First-principles data

With HSE06 + spin-orbit coupling, we obtain for electrons in La₄N₂Se₂S in C2/m a Seebeck coefficient at room temperature and a carrier concentration of 1e+18 cm⁻³ of -563 μV/K, a Seebeck coefficient at room temperature and a carrier concentration of 1e+19 cm⁻³ of -365 μV/K, a Seebeck coefficient at room temperature and a carrier concentration of 1e+20 cm⁻³ of -170 μV/K and a Seebeck coefficient at room temperature and a carrier concentration of 1e+21 cm⁻³ of -35 μV/K.
Calculations on Au7Pb in Fm-3m with DFT (PBEsol) (remark: doubtful) yield a θD from elastic constants of 111.1 K.